First-principles data

AuSbSn [F-43m]
functional: DFT (LDA)
E_f: -0.1 eV per atom

ZnAl2SnN4 [No. 82]
functional: DFT-PBEsol
hole effective mass (harmonic mean over directions): 0.515 m₀
Hill shear modulus: 91.41 GPa
VRH Young's modulus: 233.6 GPa
elastic stiffness constant C11: 245.2 GPa
elastic stiffness constant C12: 143.1 GPa

ordered Mg0.2Hg0.8Te [No. 156]
functional: r2SCAN+rVV10
remark: may be too low, without LO-TO splitting
largest phonon frequency in the Brillouin zone: 269 cm⁻¹

PbCu3TeO7 [No. 62]
functional: r2SCAN+U
Curie-Weiss temperature θCW: -37 K